RhMgBa3O6 (#167); PBEsol+U; static dielectric constant: 16.2
BiAl(BO3)2 (R-3); PBE0; static dielectric constant: 17.3
KH3N3C3O3Cl (#160); GGA-PBEsol (remark: doubtful: it relaxed to a cell whose proportions differ from the given one's by over 8%); static dielectric constant: 5.2
TaCrSr4O8 (#65); r²SCAN+U and HSE06; static dielectric constant: 18.1
gamma-Sr2GeSe4, -1.5% biaxial strain in the (001) plane; GGA-PBEsol; static dielectric constant: 12.2
CaSrSb (#139); r²SCAN and r²SCAN+rVV10; static dielectric constant: 19.2
olivine-type CoLiAsO4; r²SCAN+U and HSE06; static dielectric constant: 8.5